When tetragonal Fe3MnRh12 [P4/mmm] is calculated with DFT (r2SCAN), the calculated bandgap energy is 0.00 eV.
When monoclinic Na2O3Se [P2_1/c] is calculated with hybrid DFT (HSE06), the calculated bandgap energy is 5.71 eV.